At the r2SCAN level, Zn₂Ag₃Ca₂ (C2/m) shows an ωp of 4.98 eV, a Fermi-surface rms average of vF of 7.07 ×10⁵ m/s, a bulk resistivity × electron mean free path of 14.8 ×10⁻¹⁶ Ω m², a lowest free-carrier plasma energy of 3.86 eV, a maximum Drude plasma frequency of 5.46 eV and a ρ0λ along the best axis of 12.8 ×10⁻¹⁶ Ω m².
At the PBEsol level, TaMoCN (P3m1) (P3m1 order with 19% unlike pairs) shows a theoretical band gap of 0.00 eV.
At the r2SCAN+SOC level, negative charge carriers (e⁻) in sodium indium double tungstate (P2/c) (remark: The electrons are so heavy that they may hop rather than move in bands, which the calculation assumes) shows a Seebeck coefficient at 300 K and a carrier concentration of 1e+18 cm⁻³ of -777 μV K⁻¹, a Seebeck coefficient at 300 K and a carrier concentration of 1e+19 cm⁻³ of -578 μV K⁻¹, a Seebeck coefficient at 300 K and a carrier concentration of 1e+20 cm⁻³ of -380 μV K⁻¹ and a Seebeck coefficient at 300 K and a carrier concentration of 1e+21 cm⁻³ of -179 μV K⁻¹.
At the r2SCAN level, Ga₈Pt₃Pd₂ (Cmmm) shows a palladium 4d density of states at the Fermi energy per eV per palladium atom of 0.23, a platinum 5d density of states at the Fermi energy per eV per platinum atom of 0.25, a gallium 4s density of states at the Fermi energy per eV per gallium atom of 0.15 and a gallium 4p density of states at the Fermi energy per eV per gallium atom of 0.25.
According to r2SCAN+rVV10, molybdenum disulfide (0001) (R3m) on GST(0001) (P-3m1) has a work per unit area to separate the interface into two free surfaces of 0.28 J/m², a shortest nearest-neighbour distance across the interface of 3.55 Å and an interface dipole potential step ΔV of 0.20 eV.
At the r2SCAN+U level, VPO₅H (P-1) shows a Vzz at the H nucleus of 3.63 ×10²¹ V/m², an EFG asymmetry parameter η at the H site of 0.11, a size of the H NMR quadrupolar coupling CQ of 0.251 MHz, a highest H NQR frequency of 0.195 MHz, a Vzz at the P nucleus of -0.95 ×10²¹ V/m² and an EFG asymmetry parameter η at the P site of 0.61.
At the r2SCAN level, AlMgLa (Imma) shows a size of the Mg NMR quadrupolar coupling CQ of 1.87 MHz, a highest Mg NQR frequency of 0.542 MHz, a Vzz at the Al nucleus of 1.97 ×10²¹ V/m², an EFG asymmetry parameter η at the Al site of 0.07, a size of the Al NMR quadrupolar coupling CQ of 6.98 MHz and a highest Al NQR frequency of 2.09 MHz.
At the r2SCAN level, HoGa3 (R-3m) shows a volume-normalised absorption cross-section of a small spherical particle in water over 400–700 nm of 9.5 μm²/μm³ and a volume-normalised absorption cross-section of a small spherical particle in water over 700–1350 nm of 2.8 μm²/μm³.